* rhombohedral WCu<sub>4</sub> in R-3m: r2SCAN calculated band gap 0.00 eV